| Crystal | Space group | Theory | Remark | Result |
|---|---|---|---|---|
| MgMnTe2 | P3m1 | PBEsol | not the ground state | net magnetic moment 5.0 μB per formula unit |
| AlNi2Ag | P3m1 | PBE | - | total magnetic moment 0.39 μB/formula unit |
| FeRh8 | I4/mmm | WC | - | magnetic moment 1.77 μB per formula unit |
| Ru3Si4 | I4122 | r²SCAN | - | total magnetic moment 0.00 μB per formula unit |
| YSc4Rh | Cmcm | PBE | - | net magnetic moment 0.00 μB per formula unit |
| GaCo2Sr2C | Immm | r²SCAN | - | magnetic moment 0.00 μB per formula unit |
| FeCo2Pb | Fm-3m | BEEF-vdW | - | magnetic moment 5.83 μB/formula unit |
| BaYbSi4N7 | P63mc | r²SCAN | - | total spin moment 1.00 μB/formula unit |
| Mo2TaC2 | R-3m | r²SCAN | - | net magnetisation per formula unit 0.00 Bohr magnetons |
| BiEr2Te | R-3m | HSE06 | another spin order may be lower | magnetic moment per formula unit 6.05 μB |
| Mn6Zn3O16 | P21 | r²SCAN+U | - | total magnetic moment per formula unit 16.0 μB |
| Li2FeO3 | Immm | r²SCAN+U | - | net magnetisation per formula unit 0.00 Bohr magnetons |
| Co2Mg2N | P4/mmm | rSCAN | not the ground state | total spin moment 2.86 μB/formula unit |
| TaBa2N3 | C2/c | r²SCAN | - | total spin moment 0.00 μB/formula unit |
| Cu9Cs10Cl20 | P-1 | r²SCAN | the magnetic order is undecided | magnetic moment 0.00 μB per formula unit |
| PtFe7 | Im-3m | r²SCAN | - | total spin moment 19.77 μB/formula unit |
| Au2Zn3 | P-3m1 | r²SCAN+rVV10 | - | total magnetic moment per formula unit 0.00 μB |
| ZnMn3NbHf | P63mc | r²SCAN | - | magnetic moment 0.00 μB/formula unit |
| In2BiO3F3 | P21/c | r²SCAN+rVV10 | - | total spin moment per formula unit 0.00 μB |
| CoAl7MoRu2 | Cm | AM05 | another spin order may be lower | total spin moment 1.50 μB per formula unit |
| ZnPt4Co | P4/mmm | PBEsol+SOC | - | total magnetic moment 2.6 μB/formula unit |
| FeCr2CSn | P4/mmm | revPBE | another spin order may be lower | magnetic moment 3.92 μB/formula unit |
| 3C-SiC | F-43m | r²SCAN | - | total magnetic moment 0.00 μB/formula unit |
| NiPtCo4 | P-6m2 | LDA | another spin order may be lower | total spin moment per formula unit 7.54 μB |
| Al3ScC3 | Pbca | r²SCAN | - | magnetic moment per formula unit 0.00 μB |
| Mn5WTi4 | P4/mmm | r²SCAN | - | net magnetic moment 0.00 μB/formula unit |
| WSnO4 | Pnna | r²SCAN | - | magnetic moment 0.00 μB/formula unit |
| WTl2O6 | Pbcn | r²SCAN+rVV10 | - | magnetic moment per formula unit 0.00 μB |
| Hf2B | Pmn21 | r²SCAN | - | net magnetic moment 0.00 μB/formula unit |
| Zr5ScO9Se2F | Pmm2 | r²SCAN | - | total spin moment 0.00 μB per formula unit |
| Mn12Ge5 | I4/m | r²SCAN | - | net magnetisation per formula unit 14.82 Bohr magnetons |
| SnHfS3 | Pnma | r²SCAN+rVV10 | - | net magnetic moment 0.00 μB/formula unit |